Simulation summary

Compound & Space group & experiment & Theory & Result \\
\hline
Sr$_{2}$Zn$_{2}$Sb$_{2}$O & P6$_{3}$/mmc & - & DFT-r2SCAN & vibrational entropy at 50 K 34.3 J/(mol K); vibrational entropy at 100 K 100.1 J/(mol K); vibrational entropy at 200 K 197.4 J/(mol K); vibrational entropy at 298 K 261.1 J/(mol K); vibrational entropy at 600 K 379.4 J/(mol K); vibrational entropy at 1000 K 468.3 J/(mol K) \\
Sc$_{4}$Pd$_{2}$CuAg & R-3m & - & DFT-r2SCAN & energy above hull (E$_{hull}$) 9 meV atom⁻¹; E$_{coh}$ 4.46 eV/atom; DOS at E$_{F}$ 0.70 per eV per atom; γ$_{bare}$ 13.20 mJ/(mol K²); ρ$_{calc}$ 6.46 g/cm³ \\
Ti$_{6}$SnBi & Amm2 & - & DFT-r2SCAN & energy above hull (E$_{hull}$) 15 meV atom⁻¹; E$_{coh}$ 4.46 eV/atom; DOS at E$_{F}$ 0.57 per eV per atom; γ$_{bare}$ 10.72 mJ/(mol K²); ρ$_{calc}$ 6.96 g/cm³; formation energy per atom including spin-orbit coupling -0.235 eV/atom \\
Ta$_{2}$CoPt$_{2}$CuAl$_{2}$ & P-4m2 & - & PBEsol+DMFT & linear specific heat coefficient γ 28.896 mJ/(mol K²) \\
Sr4Al6O12Te & I-43m & - & r2SCAN, harmonic & r2SCAN first phonon gap ω$_{top}$/ω$_{bottom}$ (no gap = 1) 1.04; vibrational zero-point energy at the r²SCAN level 74.2 meV atom⁻¹; vibrational entropy S$_{vib}$ at 298 K (r2SCAN) 490 J/(mol K) \\
WMoSe4 & P-6m2 & - & r2SCAN+rVV10 & equilibrium volume at 300 K 20.85 Å³/atom; density ρ at T = 300 K 7.91 g/cm³; bulk modulus K$_{0}$ in the static approximation 37 GPa; bulk modulus (0 K) 36 GPa; bulk modulus (300 K) 34 GPa; heat capacity C$_{p}$ at 300 K 138.0 J/(mol K) \\
germanium dioxide (GeO2) & I4$_{1}$/amd & GeO2 (amorphous): linear thermal expansion coefficient = 7.1 10⁻⁶/K, Grüneisen parameter = 0.2 (293 K); GeO2 (phase not stated): heat capacity = 12.45 cal/(mol K) (298 K); GeO2 (tetragonal, P42/mnm): standard entropy = 9.5 cal/(mol K) (298 K) & PET-OMAD-S (machine-learned potential) & minimum optical phonon frequency ω$_{min}$ at the Γ point (imaginary modes negative) 191.8 cm-1; orientation-averaged linear thermal expansion coefficient α$_{L}$(300 K) 4.975 ×10⁻⁶ K⁻¹; Grüneisen coefficient at a temperature of 300 K 0.937; C$_{p}$(300 K) 53.25 J/(mol K); entropy at 298.15 K 47.58 J/(mol K) \\
L12 NbCo3 & Pm-3m & - & PBEsol+DMFT & linear specific heat coefficient γ 12.476 mJ/(mol K²) \\
CuAu-ordered CuAlSe2 & P-4m2 & - & DFT-r2SCAN & orientation-averaged linear thermal expansion coefficient α$_{L}$(300 K) 7.752 ×10⁻⁶ K⁻¹; Grüneisen coefficient at a temperature of 300 K 0.962; C$_{p}$(300 K) 92.40 J/(mol K); entropy at 298.15 K 132.56 J/(mol K) \\
La$_{4}$Ce$_{3}$NdN$_{8}$ & R-3m & - & DFT-r2SCAN & energy above hull (E$_{hull}$) 3 meV atom⁻¹; DOS at E$_{F}$ 0.56 per eV per atom; γ$_{bare}$ 21.3 mJ/(mol K²); ρ$_{calc}$ 7.34 g/cm³; net moment μ$_{net}$ not counting the neodymium 4f electrons 0.00 μB per formula unit \\
Ba$_{3}$CrO$_{6}$ & Cmc2$_{1}$ & - & DFT-r2SCAN & molar heat capacity at constant volume at 50 K 71 J/(mol K); molar heat capacity at constant volume at 100 K 122 J/(mol K); molar heat capacity at constant volume at 200 K 176 J/(mol K); molar heat capacity at constant volume at 298 K 202 J/(mol K); molar heat capacity at constant volume at 600 K 233 J/(mol K); molar heat capacity at constant volume at 1000 K 243 J/(mol K) \\
NaCoVSe$_{3}$ & P2$_{1}$/m & - & DFT-r2SCAN & energy above hull (E$_{hull}$) 24 meV atom⁻¹; E$_{coh}$ 3.85 eV/atom; DOS at E$_{F}$ 0.27 per eV per atom; γ$_{bare}$ 3.84 mJ/(mol K²); ρ$_{calc}$ 5.02 g/cm³ \\